First-principles data

With r2SCAN+U, we obtain for rhombohedral CoGeF6 in R-3 a distance to the next valence band of its spin of 0.00 eV.
Calculations on trigonal CdTcCl6 in P-31m with r2SCAN+rVV10 yield a distance to the next valence band of its spin of 0.01 eV.
Calculations on monoclinic RbTiI3 in C2/m with r2SCAN+U+rVV10 yield a distance to the next valence band of its spin of 0.04 eV.
Calculations on monoclinic RbGdSiSe4 in P21 with r2SCAN+rVV10 yield a distance to the next valence band of its spin of 0.01 eV.
Calculations on rhombohedral SrTcCl6 in R-3 with r2SCAN+rVV10 yield a distance to the next valence band of its spin of 0.03 eV.
Calculations on rhombohedral Mg2AlCr3S8 in R-3m with r2SCAN yield a distance to the next valence band of its spin of 0.00 eV.
With r2SCAN+rVV10, we obtain for Rb2TaBr5Cl in I4mm a distance to the next valence band of its spin of 2.09 eV.
Calculations on monoclinic EuPS3 in P21/c with r2SCAN yield a distance to the next valence band of its spin of 0.00 eV and a distance to the valence top of the other spin of 2.50 eV.
With r2SCAN+U, we obtain for Fe-1212 (Sr2YCu2FeO7) in Ima2 a distance to the next valence band of its spin of 0.00 eV.
With r2SCAN+U+rVV10, we obtain for monoclinic TlMn2InBr8 in C2/m a distance to the next valence band of its spin of 0.04 eV.
Calculations on CaZnIrO5 in C2/c with r2SCAN yield a distance to the next valence band of its spin of 0.00 eV.
Calculations on BaDyCo4O7 in Cmc21 with r2SCAN+U yield a distance to the next valence band of its spin of 0.00 eV.
Calculations on Na2AmCl6 in P42/mnm with r2SCAN+rVV10 yield a distance to the next valence band of its spin of 0.00 eV.
Calculations on monoclinic Ce4FeO10 in P2/c with r2SCAN+U yield a distance to the next valence band of its spin of 0.00 eV.
Calculations on monoclinic C14H12CuN8S2 in C2/c with r2SCAN+rVV10 yield a distance to the next valence band of its spin of 0.08 eV.
Calculations on rhombohedral ErFe3(BO3)4 in R32 with r2SCAN+U yield a distance to the next valence band of its spin of 0.12 eV.